We ran r2SCAN meta-GGA on Cs2NaSb3 (C2) and found that its unit cell volume is 520.9 Å³ and its number of atoms in the cell is 12.

When MgPH2Br (Pmm2) is calculated with r2SCAN meta-GGA, the unit cell volume is 108.9 Å³ and the number of atoms in the cell is 5.

When zinc germanate (I-42m) is calculated with r2SCAN meta-GGA, the unit cell volume is 184.2 Å³, the number of formula units Z is 2 and the volume per atom is 13.16 Å³.

We ran SOGGA11 on Ta6W5Mo (Immm) and found that its unit cell volume (Z = 2) is 410.3 Å³.

When RuCoPbO6 (P312) is calculated with r2SCAN meta-GGA, the unit cell volume is 107.9 Å³ and the number of formula units Z is 1.

When Re3Fe (I4/mmm) is calculated with r2SCAN meta-GGA, the unit cell volume is 111.7 Å³ and the number of atoms in the cell is 8.

When Pt2Fe5Pd (I4/mmm) is calculated with DFT (PBEsol), the unit cell volume (Z = 2) is 206.3 Å³.

When Fe5Co2Ni (I4/mmm) is calculated with SevenNet-0 (machine-learned potential), the unit cell volume (16 atoms) is 178.7 Å³.

When CaMgSbH (P-6m2) is calculated with HSE06 hybrid DFT, the unit cell volume (Z = 1) is 82.95 Å³.

We ran AM05 on LiCd2InTe2Se2 (Fmm2) and found that its unit cell volume is 976.6 Å³ and its number of formula units Z is 4.

When trinickel phosphide (I-4) is calculated with r2SCAN meta-GGA, the unit cell volume is 340.2 Å³ and the number of atoms in the cell is 32.

When CsAg2MnCl6 (P-1) is calculated with r²SCAN+U+rVV10, the unit cell volume (Z = 1) is 303.3 Å³.

We ran r²SCAN+rVV10 on Mg8O7(OH)2 (R-3m) and found that its unit cell volume (hexagonal axes) is 502.2 Å³ and its number of atoms in the cell is 57.

When K2PdS2 (Cmc21) is calculated with r2SCAN meta-GGA, the unit cell volume is 498.1 Å³ and the number of atoms in the cell is 20.

We ran r2SCAN meta-GGA on Hf5Ge3P (P6_3/mcm) and found that its unit cell volume (Z = 2) is 324.2 Å³.

We ran HSE06+D3(BJ) on C7H8N4O (P2_1) (remark: doubtful: it relaxed to a cell whose proportions differ from the given one's by over 8%) and found that its unit cell volume is 376.9 Å³, its number of atoms in the cell is 40 and its volume per atom is 9.421 Å³.